Computed values

DFT (r2SCAN) run on Mg2Ti (P-3m1) finished: bare Drude plasma energy = 3.51 eV, minimum Drude plasma frequency over polarization directions = 1.24 eV, lowest bulk plasmon energy = 12.93 eV, −Re(ε)/Im(ε) at a wavelength of 633 nm = 1.2, solar absorptance αs (opaque) = 26 %, luminous transmittance of a 10 nm thick film = 19 %